Simulation summary

Compound  Symmetry  Case  Theory  Remark  Result  lab value
Gd₆WO₁₂  R3̄  -  HSE06  -  theoretical smallest direct band-gap energy E_g,dir 4.45 eV; theoretical E_g (with SOC) 4.27 eV  -
Ra₂SrPoO₆  R3̄  -  r²SCAN  -  theoretical smallest direct band-gap energy E_g,dir 2.42 eV; theoretical E_g (with SOC) 2.36 eV  -
C4H10O3S  P21/c  -  HSE06  -  theoretical smallest direct band-gap energy E_g,dir 6.23 eV; theoretical E_g (with SOC) 6.08 eV  -
CrVO₄-III  -  -  HSE06  -  theoretical smallest direct band-gap energy E_g,dir 4.02 eV  -
K3Pr2AcO6  C2/m  -  r²SCAN  4f levels left out  theoretical smallest direct band-gap energy E_g,dir 4.06 eV; theoretical E_g (with SOC) 3.89 eV; theoretical minimum vertical band gap in the presence of SOC 3.89 eV  -
ordered Mg₀.₇₅Cd₀.₂₅O  Pmn2₁  -  HSE06  -  theoretical smallest direct band-gap energy E_g,dir 3.84 eV; theoretical E_g (with SOC) 3.72 eV  -
Cs₂TaF₇  C2/c  -  HSE06  -  theoretical smallest direct band-gap energy E_g,dir 7.73 eV; theoretical E_g (with SOC) 7.68 eV; theoretical minimum vertical band gap in the presence of SOC 7.68 eV  -
Cs₂ZnSn₃Se₈  P2₁2₁2₁  at the r2SCAN+rVV10 geometry  r2SCAN0  -  theoretical smallest direct band-gap energy E_g,dir 2.88 eV  band gap 2.12 eV (orthorhombic)